DFT results

* Pt2KP (P4/nmm, No. 129): DFT (r2SCAN) net magnetic moment μ 0.00 Bohr magnetons per atom
* YLaO3 (P3m1, No. 156), pressurized to 6 GPa: DFT-PBE V/N 14.7 Å3/atom